Computed values

crystal & symmetry & theory & bulk modulus [GPa] \\
\hline
Ca2Cu3Zn2 & C2/m & r2SCAN & 59 \\